RbK3Br4 in #65
functional: r²SCAN+rVV10 shifted to the HSE06 gap
refractive index at long wavelengths: 1.61
electronic permittivity: 2.59
refractive index at 589 nm: 1.63
birefringence at long wavelengths: 0.000
birefringence at 589 nm: 0.000
Abbe number: 39

CaSe4Br6 in P-1
functional: r²SCAN+rVV10 shifted to the HSE06 gap
refractive index at long wavelengths: 2.65
electronic permittivity: 7.00
refractive index at 589 nm: 3.08
birefringence at long wavelengths: 0.314
birefringence at 589 nm: 0.473
onset of direct absorption at 1 per μm: 2.48 eV